First-principles data

Within r2SCAN+rVV10, C4H5CdClN2O3 in P21/c is found to have a mean electron mass of 12.00 electron masses.
Zn3Cd4S6Se in No. 160 was studied in r²SCAN, where its mean electron mass equals 0.16 electron masses.
C16H16N2O2S2 in No. 15 was studied in r2SCAN+rVV10, where its mean electron mass equals 5.70 electron masses.
Within r²SCAN, Mg3ZnSe4 in P-43m is found to have a mean electron mass of 0.20 electron masses.
Within r²SCAN, In2Li2SiS6 in No. 9 is found to have a mean electron mass of 0.45 electron masses.
Within GGA-PBEsol, Cs2TaOCl5 in I4mm is found to have a mean electron mass of 1.50 electron masses.
CdAgLaF6 in No. 102 was studied in r²SCAN, where its mean electron mass equals 0.58 electron masses.
Pb3MgSe3Te in No. 160 was studied in GGA-PBEsol, where its mean electron mass equals 0.36 electron masses.
Within r2SCAN+rVV10, trichlorosulfonium hexachloroantimonate (SbSCl9) in No. 12 is found to have a mean electron mass of 0.80 electron masses.
AcNaTe2O8 in No. 82 was studied in r²SCAN, where its mean electron mass equals 0.49 electron masses.
Within r2SCAN+U, CoFe2(PO4)3 in R-3c is found to have a mean electron mass of 16.00 electron masses.
Within r²SCAN, Sc2LiCl6 in No. 146 is found to have a mean electron mass of 6.00 electron masses.
OsCs2I2Cl4 in No. 139 was studied in r2SCAN+rVV10, where its mean electron mass equals 6.10 electron masses.
Rb3LuB2O6 in No. 164 was studied in r²SCAN, where its mean electron mass equals 0.55 electron masses.
Within r2SCAN+U, FeRbF3 in No. 65 is found to have a mean electron mass of 39.00 electron masses.
KRbPoSe4 in No. 8 was studied in r2SCAN+rVV10, where its mean electron mass equals 0.46 electron masses.
potassium silicide (KSi) in No. 218 was studied in r²SCAN, where its mean electron mass equals 0.91 electron masses.
Au2SrP4 in No. 70 was studied in r²SCAN, where its mean electron mass equals 0.38 electron masses.
Ge2SeS in No. 160 was studied in r2SCAN+rVV10, where its mean electron mass equals 0.35 electron masses.
C6H4ClIO in No. 14 was studied in r2SCAN+rVV10, where its mean electron mass equals 4.90 electron masses.
RuRb3F6 in No. 2 was studied in r²SCAN, where its mean electron mass equals 23.00 electron masses.
Within r²SCAN, KYbS2O8 in No. 2 is found to have a mean electron mass of 42.00 electron masses.
C3H5AuClN in No. 11 was studied in HLE17 (remark: doubtful), where its mean electron mass equals 2.69 electron masses.
MgFe2O4 in Imma was studied in r2SCAN+U, where its mean electron mass equals 2.40 electron masses.
Within AM05, W2AlInO8 in No. 164 (remark: doubtful) is found to have a mean electron mass of 2.33 electron masses.
SiCCl3F3 in C2/m was studied in r2SCAN+rVV10, where its mean electron mass equals 2.40 electron masses.
BiSbS3 in Pnma was studied in r2SCAN+rVV10, where its mean electron mass equals 0.37 electron masses.
antimony selenoiodide (SbSeI) in No. 186 was studied in rev-vdW-DF2, where its mean electron mass equals 2.56 electron masses.
Within r²SCAN, InSc4AlN6 in No. 156 is found to have a mean electron mass of 0.40 electron masses.
Within r2SCAN+D3(BJ)-ATM, CdZn4Se4Te in Cm is found to have a mean electron mass of 0.11 electron masses.
Within r2SCAN+rVV10, Sm2LaCs3Te6 in No. 12 is found to have a mean electron mass of 0.50 electron masses.
Bi2YLi3Se6 in No. 12 was studied in r²SCAN, where its mean electron mass equals 0.46 electron masses.